Formula  Space group  Functional  Result
warwickite Fe2BO4  Pnma, no. 62  PBE+U  unit cell volume (28 atoms) 287.3 Å³; volume per atom 10.26 Å³
magnesium zinc scandium sulfide MgZnSc4S8  F-43m, no. 216  GGA-PBEsol  unit cell volume 1155 Å³; number of formula units Z 4; volume per atom 20.63 Å³
Ga3P2Sb  P3m1, no. 156  DFT-LDA  unit cell volume 133.7 Å³; number of atoms in the cell 6
nickel copper carbide Ni2CuC2  P-3m1, no. 164  r²SCAN  unit cell volume (60 atoms) 616.2 Å³; volume per atom 10.27 Å³
thallium cadmium vanadium oxide TlCdVO4  R3, no. 146  r²SCAN  unit cell volume (hexagonal axes, Z = 3) 402.1 Å³; volume per atom 19.15 Å³
Hf2CuAl  Pmmm  GGA-PBEsol  unit cell volume (4 atoms) 68.93 Å³
Li2SO  P63mc, no. 186  DFT-LDA  unit cell volume 91.06 Å³; number of formula units Z 2; volume per atom 11.38 Å³
Mg7Se2Te5  R3m, no. 160  PBEsol0+SOC  unit cell volume (hexagonal axes) 1295 Å³; number of formula units Z 3; volume per atom 30.84 Å³
CdPbSeTe  P4/nmm, no. 129  MS-B86bl  unit cell volume (8 atoms) 237.0 Å³
MgAgPdZn  F-43m  GGA-PBEsol  unit cell volume 245.0 Å³; number of atoms in the cell 16
WCo  R-3m  GGA-PBEsol  unit cell volume (hexagonal axes, Z = 3) 78.84 Å³
Ag2GaSn intermetallic  P4/mmm, no. 123  DFT-LDA  unit cell volume (4 atoms) 72.73 Å³